Calculated properties

CrMnSb2 [P-3m1]
functional: r2SCAN
remark: metallic, and in good metals electrons carry most of the heat
B/G ratio: 1.79
longitudinal sound velocity: 4.14 km/s
shear-wave speed cs: 2.34 km/s
average acoustic velocity: 2.61 km/s
Debye temperature θD: 278 K
minimum lattice thermal conductivity: 0.63 W/(m K)

monoclinic BiSc₃S₆ [P2₁/m]
functional: r2SCAN
B/G ratio: 2.08
longitudinal sound velocity: 5.36 km/s
shear-wave speed cs: 2.90 km/s
average acoustic velocity: 3.24 km/s
Debye temperature θD: 350 K
minimum lattice thermal conductivity: 0.82 W/(m K)

Sr5InGa4 [P4/mmm]
functional: r2SCAN
remark: metallic, and in good metals electrons carry most of the heat
B/G ratio: 1.13
longitudinal sound velocity: 3.70 km/s
shear-wave speed cs: 2.35 km/s
average acoustic velocity: 2.59 km/s
Debye temperature θD: 247 K
minimum lattice thermal conductivity: 0.48 W/(m K)

tetragonal Sb₂O(SO₄)₂ [P4₁2₁2]
functional: r2SCAN
B/G ratio: 1.18
longitudinal sound velocity: 3.28 km/s
shear-wave speed cs: 2.07 km/s
average acoustic velocity: 2.28 km/s
Debye temperature θD: 276 K
minimum lattice thermal conductivity: 0.68 W/(m K)

Sc2MgPt2 [P4/mbm]
functional: r2SCAN
remark: metallic, and in good metals electrons carry most of the heat
B/G ratio: 4.25
longitudinal sound velocity: 4.13 km/s
shear-wave speed cs: 1.75 km/s
average acoustic velocity: 1.98 km/s
Debye temperature θD: 221 K
minimum lattice thermal conductivity: 0.60 W/(m K)

monoclinic La₂NSeF [C2/m]
functional: r2SCAN
B/G ratio: 2.09
longitudinal sound velocity: 4.21 km/s
shear-wave speed cs: 2.27 km/s
average acoustic velocity: 2.54 km/s
Debye temperature θD: 269 K
minimum lattice thermal conductivity: 0.62 W/(m K)

triclinic CuPtF₆ [P-1]
functional: r2SCAN
B/G ratio: 2.48
longitudinal sound velocity: 3.30 km/s
shear-wave speed cs: 1.69 km/s
average acoustic velocity: 1.89 km/s
Debye temperature θD: 245 K
minimum lattice thermal conductivity: 0.70 W/(m K)

rhombohedral ZrTa(PO₄)₃ [R3c]
functional: r2SCAN
B/G ratio: 2.35
longitudinal sound velocity: 6.44 km/s
shear-wave speed cs: 3.36 km/s
average acoustic velocity: 3.76 km/s
Debye temperature θD: 455 K
minimum lattice thermal conductivity: 1.2 W/(m K)

Ba3ZnGa2 [Cmmm]
functional: r2SCAN
remark: metallic, and in good metals electrons carry most of the heat
B/G ratio: 1.58
longitudinal sound velocity: 3.03 km/s
shear-wave speed cs: 1.78 km/s
average acoustic velocity: 1.97 km/s
Debye temperature θD: 181 K
minimum lattice thermal conductivity: 0.35 W/(m K)

ZrNi2Pt [P4/mmm]
functional: r2SCAN
remark: metallic, and in good metals electrons carry most of the heat
B/G ratio: 2.26
longitudinal sound velocity: 5.20 km/s
shear-wave speed cs: 2.74 km/s
average acoustic velocity: 3.07 km/s
Debye temperature θD: 378 K
minimum lattice thermal conductivity: 1.0 W/(m K)

tetragonal BaYCu₂O₅ [P4/mmm]
functional: r2SCAN
B/G ratio: 2.03
longitudinal sound velocity: 6.14 km/s
shear-wave speed cs: 3.35 km/s
average acoustic velocity: 3.74 km/s
Debye temperature θD: 481 K
minimum lattice thermal conductivity: 1.3 W/(m K)

tetragonal LaRhIrP₂ [P4/nmm]
functional: r2SCAN
remark: metallic, and in good metals electrons carry most of the heat
B/G ratio: 2.27
longitudinal sound velocity: 5.35 km/s
shear-wave speed cs: 2.82 km/s
average acoustic velocity: 3.15 km/s
Debye temperature θD: 364 K
minimum lattice thermal conductivity: 0.92 W/(m K)